DFT results

Ba2Sr2Se3Te in No. 47
functional: HSE06
longest Ba bond length in the first coordination shell: 3.386 Å